{"compound": "Fr2SbTl3", "space_group": "C2/c", "method": "DFT (r2SCAN)", "DOS at E_F with SOC [per eV per atom]": 0.31}
{"compound": "HfZr2", "space_group": "P-62m", "method": "DFT (r2SCAN)", "DOS at E_F with SOC [per eV per atom]": 0.73, "cohesive energy with SOC [eV atom⁻¹]": 5.72}
{"compound": "CPtZr3", "space_group": "Cmcm", "method": "DFT (r2SCAN)", "DOS at E_F with SOC [per eV per atom]": 0.52, "cohesive energy with SOC [eV atom⁻¹]": 6.85}
{"compound": "Ag3PbCl8", "space_group": "Cm", "method": "r2SCAN+rVV10", "DOS at E_F with SOC [per eV per atom]": 0.38}
{"compound": "AlGaPtSc", "space_group": "C2/m", "method": "DFT (r2SCAN)", "DOS at E_F with SOC [per eV per atom]": 0.38}
{"compound": "Bi2HgSn", "space_group": "R-3m", "method": "r2SCAN+rVV10", "DOS at E_F with SOC [per eV per atom]": 0.49}
{"compound": "Sr3Cu2Zn2Sb4", "space_group": "P-3m1", "method": "r2SCAN+rVV10", "DOS at E_F with SOC [per eV per atom]": 0.02}
{"compound": "Bi4Pd2Rh", "space_group": "C2/m", "method": "DFT (r2SCAN)", "DOS at E_F with SOC [per eV per atom]": 0.47}
{"compound": "SrPtAuGa2", "space_group": "P4/nmm", "method": "DFT (r2SCAN)", "DOS at E_F with SOC [per eV per atom]": 0.45}
{"compound": "GePtSi", "space_group": "P21/c", "method": "DFT (r2SCAN)", "DOS at E_F with SOC [per eV per atom]": 0.37}
{"compound": "GaSb2Ti5", "space_group": "I4/mcm", "method": "DFT (r2SCAN)", "DOS at E_F with SOC [per eV per atom]": 0.66}
{"compound": "Fe6P4Ta", "space_group": "P-6m2", "method": "DFT (r2SCAN)", "DOS at E_F with SOC [per eV per atom]": 0.55, "cohesive energy with SOC [eV atom⁻¹]": 4.80}
{"compound": "AuGaSn2", "space_group": "R3m", "method": "DFT (r2SCAN)", "DOS at E_F with SOC [per eV per atom]": 0.41}
{"compound": "Pd5Pt6Rh", "space_group": "Immm", "method": "DFT (r2SCAN)", "DOS at E_F with SOC [per eV per atom]": 1.50}
{"compound": "BiIn2Pd8", "space_group": "C2/m", "method": "DFT (r2SCAN)", "DOS at E_F with SOC [per eV per atom]": 0.48}
{"compound": "Fe3PdPt12", "space_group": "P4/mmm", "method": "DFT (r2SCAN)", "DOS at E_F with SOC [per eV per atom]": 0.70}